DFT results

crystal  space group  method  remark  result
In2CuO4  I4/mmm  SevenNet-l3i5 (machine-learned potential)  -  conventional cell volume (Z = 2) 167.3 Å³
RbMnCl4  Cm  r²SCAN+U  -  conventional cell volume 714.7 Å³; number of atoms in the cell 24
Hf2SnS4Se2  P3m1  r²SCAN+D3(BJ)  -  conventional cell volume (Z = 1) 212.5 Å³
Cu6Br5Cl  P31m  DFT-LDA  -  conventional cell volume 248.6 Å³; number of atoms in the cell 12; volume per atom 20.72 Å³
TiV3  Cmcm  MEAM (force field)  doubtful: it relaxed to a cell whose proportions differ from the given one's by over 8%  conventional cell volume 237.7 Å³; number of atoms in the cell 16
PtSnS  P213  r2SCAN meta-GGA  -  conventional cell volume (Z = 4) 234.1 Å³; volume per atom 19.51 Å³
CaAl2C2  P-3m1  r2SCAN meta-GGA  -  conventional cell volume 64.60 Å³; number of formula units Z 1
TlSmW2O8  C2/c  HSE06 hybrid DFT  -  conventional cell volume (48 atoms) 663.4 Å³